tetragonal CoPdY2 (space group P4/mmm, tetragonal) was studied in r2SCAN meta-GGA, where its yttrium 4d density of states at the Fermi energy per eV per yttrium atom equals 0.49, its cobalt 3d density of states at the Fermi energy per eV per cobalt atom equals 0.20 and its palladium 4d density of states at the Fermi energy per eV per palladium atom equals 0.10.